First-principles data

YAP (YAlO₃), ion: Cr3+, site: Al
functional: NEVPT2
energy of Cr³⁺'s ⁴T2 band: 2.45 eV
energy of Cr³⁺'s ⁴T1(F) band: 3.51 eV